* Ta₃AlC [#63]: HSE03 density of states within about 0.2 eV of the Fermi level 0.284 states/eV per atom